First-principles data

Formula, Symmetry, Functional, Result
tetragonal CsK2Mg2F7, "I4/mmm, #139", DFT (r2SCAN), cesium electric field gradient (V_zz) 1.75 ×10²¹ V/m²; Cs-site field-gradient asymmetry parameter 0.00; Cs quadrupolar coupling constant C_Q (absolute value) 0.145 MHz; highest Cs NQR frequency 0.031 MHz; potassium electric field gradient (V_zz) -1.06 ×10²¹ V/m²; K-site field-gradient asymmetry parameter 0.00
C5H7BrO2, P212121, r²SCAN+rVV10, bromine electric field gradient (V_zz) 72.6 ×10²¹ V/m²; Br-site field-gradient asymmetry parameter 0.03; Br quadrupolar coupling constant C_Q (absolute value) 542 MHz; highest Br NQR frequency 271 MHz
monoclinic Pb3Sn2GeTe6, "C2/m, #12", r²SCAN+rVV10, tin electric field gradient (V_zz) 0.61 ×10²¹ V/m²; Sn-site field-gradient asymmetry parameter 0.24; germanium electric field gradient (V_zz) -0.76 ×10²¹ V/m²; Ge-site field-gradient asymmetry parameter 0.06; Ge quadrupolar coupling constant C_Q (absolute value) 3.60 MHz; highest Ge NQR frequency 0.600 MHz
rhombohedral Cu6Au8Ga, "R-3, #148", DFT (r2SCAN), copper electric field gradient (V_zz) 2.44 ×10²¹ V/m²; Cu-site field-gradient asymmetry parameter 0.16; Cu quadrupolar coupling constant C_Q (absolute value) 13.0 MHz; highest Cu NQR frequency 6.52 MHz; gallium electric field gradient (V_zz) 10.3 ×10²¹ V/m²; Ga-site field-gradient asymmetry parameter 0.00
orthorhombic Ba3Ti2O7, "Fmm2, #42", DFT (r2SCAN), titanium electric field gradient (V_zz) -2.78 ×10²¹ V/m²; Ti-site field-gradient asymmetry parameter 0.34; Ti quadrupolar coupling constant C_Q (absolute value) 16.6 MHz; highest Ti NQR frequency 3.52 MHz
Zn2TiWO6, R3, r²SCAN+U, titanium electric field gradient (V_zz) -0.41 ×10²¹ V/m²; Ti-site field-gradient asymmetry parameter 0.00; Ti quadrupolar coupling constant C_Q (absolute value) 2.46 MHz; highest Ti NQR frequency 0.527 MHz; tungsten electric field gradient (V_zz) 32.2 ×10²¹ V/m²; W-site field-gradient asymmetry parameter 0.00
La2PdAu3In4, P-4m2, DFT (r2SCAN), lanthanum electric field gradient (V_zz) 4.39 ×10²¹ V/m²; La-site field-gradient asymmetry parameter 0.13; La quadrupolar coupling constant C_Q (absolute value) 21.8 MHz; highest La NQR frequency 4.67 MHz
tetragonal Pd5Pt4Ga4, "I4/m, #87", DFT (r2SCAN), gallium electric field gradient (V_zz) 5.66 ×10²¹ V/m²; Ga-site field-gradient asymmetry parameter 0.31; Ga quadrupolar coupling constant C_Q (absolute value) 23.4 MHz; highest Ga NQR frequency 11.9 MHz